Computed values

hexagonal MoPI (P-6m2) was studied in rev-vdW-DF2 (remark: another spin order may be lower), where its total spin moment equals 0.96 μB per formula unit.